Calculated properties

| Crystal | Space group | Case | Theory | Remark | Result |
|---|---|---|---|---|---|
| α-SrGe(PO4)2 | - | hole transport | HSE06 with spin–orbit coupling | - | Seebeck coefficient at 300 K (doping 1e+18 per cm³) 620 μV/K; Seebeck coefficient at 300 K (doping 1e+19 per cm³) 422 μV/K; Seebeck coefficient at 300 K (doping 1e+20 per cm³) 232 μV/K; Seebeck coefficient at 300 K (doping 1e+21 per cm³) 96 μV/K |
| rhombohedral Mg3IO6 | R-3 | - | r²SCAN | - | calculated least direct gap 1.96 eV; calculated band gap with spin-orbit coupling 1.59 eV |
| Ge7Si9 | Pm | (001) surface, ending in Ge2Si2 over GeSi3, Ge3Si, GeSi3, Ge2Si2 and GeSi3, from the bulk band edges | r²SCAN | - | surface ionization energy 5.05 eV |
| tetragonal Nb2FeIn | P4/mmm | - | r²SCAN | - | elastic constant (C11) 270 GPa; elastic constant (C12) 78.5 GPa; elastic constant (C13) 100 GPa; elastic constant (C33) 230 GPa; elastic constant (C44) 77.3 GPa; elastic constant (C66) 35.1 GPa |
| monoclinic Hf2ZnSi2 | C2/m | - | r²SCAN | - | electrons per atom (filled shells, Hf 5d) 3.4; band centre from the Fermi level (filled shells, Hf 5d) -2.77 eV; electrons per atom (filled shells, Zn 3d) 9.9; band centre from the Fermi level (filled shells, Zn 3d) -8.41 eV; electrons per atom (filled shells, Si 3p) 3.2; band centre from the Fermi level (filled shells, Si 3p) -4.22 eV |
| cubic Cs2RbWF6 | Fm-3m | - | r²SCAN-L | - | density of states within about 0.2 eV of the Fermi level 1.643 states/eV per atom |
| monoclinic NbV3O8 | Cm | at T = 300 K | r²SCAN+U | - | frequency below which heat is carried in 100 nm grains (50%) 88 cm-1; frequency below which heat is carried in 100 nm grains (90%) 295 cm-1 |
| monoclinic LiBa2ReN4 | P21/m | - | HSE06 | - | calculated band gap 2.83 eV |
| HP-KB3O5 | C2/c | holes | r²SCAN with spin–orbit coupling | The holes are so heavy that they may hop rather than move in bands, which the calculation assumes | highest power factor over relaxation time (300 K) 7.4 ×10¹⁰ W/(m K² s); highest power factor over relaxation time (600 K) 8.5 ×10¹⁰ W/(m K² s); highest power factor over relaxation time (900 K) 8.4 ×10¹⁰ W/(m K² s) |
| Ba3SiS5 | Pnma | - | r²SCAN+rVV10 and r²SCAN | - | electron Frohlich coupling 2.45; electron polaron binding 72 meV; electron polaron mass 1.2 m_e; mean longitudinal polar phonon 28 meV |
| BaYAgSe3 | Cmcm | - | r²SCAN+rVV10 with HSE06 band edges | - | p type limit above valence band -0.43 eV; n type limit below conduction band 0.82 eV |
| monoclinic SrMg3TiN4 | Cm | - | r²SCAN | - | highest phonon frequency 800 cm-1; highest longitudinal phonon frequency at gamma 800 cm-1; mean phonon frequency 377 cm-1; Debye temperature of the mean phonon frequency 724 K; widest phonon gap 0 cm-1; zero point energy 70.2 meV/atom |
| hexagonal Ca3BPO3 | P63/mmc | - | PBEsol+D3(BJ) | - | volume 15.6 Å³ per atom |
| trigonal Hg3S2Se(11-20) slab | P3m1 | thickness t = 8.4 Å | r²SCAN | doubtful: the cells may differ in a second way, such as a distortion that only some of them made, so their differences needn't come from the stated change | surface ionization energy 5.68 eV |
| C12H6Cl2N4O5 | P-1 | - | r²SCAN+rVV10 | - | mean Bader basin volume (C) 10.0 Å³; mean Bader basin volume (H) 5.9 Å³; mean Bader basin volume (O) 15.6 Å³; mean Bader basin volume (N) 8.1 Å³; mean Bader basin volume (Cl) 30.0 Å³ |
| monoclinic Sr2BiOsO6 | C2/m | - | r²SCAN | - | field gradient Vzz (Sr) -5.16 ×10²¹ V/m²; field gradient's asymmetry (Sr) 0.71; quadrupole coupling size (Sr) 38.1 MHz; highest NQR line (Sr) 6.08 MHz |
| Zr2Hf2PtSe10 | P3m1 | - | PBEsol0 | doubtful: the step to a band edge, which was taken from another method's bands, may not hold here | calculated band gap 1.28 eV |
| amorphous As29Se71 | - | - | r²SCAN with HSE06's shift | a learned potential made the glass; this method failed a lab check: Tauc gap, between like materials | calculated Tauc gap 1.552 eV |
| rock-salt tin arsenide(100) slab | - | top layer SnAs, then SnAs | r²SCAN | - | surface energy 0.38 J/m² |
| Pt2HfSi | Cmcm | - | r²SCAN | - | plasma frequency 3.67 eV; rms Fermi velocity 4.86 ×10⁵ m/s; resistivity times mean free path 18.7 ×10⁻¹⁶ Ω m²; lowest plasma frequency 2.53 eV; highest plasma frequency 4.46 eV; resistivity times mean free path along best axis 12.6 ×10⁻¹⁶ Ω m² |
| amorphous ZrAl alloy (atomic ratio Zr:Al = 73:27) | - | - | r²SCAN | a learned potential made the glass | density 5.734 g/cm³; mean coordination 12.137; mean bond length 3.117 Å; formation energy -0.164 eV/atom |
| trigonal Nb3V8Al | P3m1 | neutral aluminum-on-niobium antisite (Al_{Nb}) (next to 4 Nb and 12 V), 36 atoms per supercell, pure elements as reference | r²SCAN+SOC | doubtful: it includes the strain energy of another functional's geometry | formation energy 0.27 eV |
| tetragonal Cs2ThI2Br4 | I4/mmm | - | r²SCAN+rVV10 | - | formation energy -1.93 eV per atom |
| Hf3ZnAl3 | C2/m | - | r²SCAN | - | formation energy -0.39 eV per atom |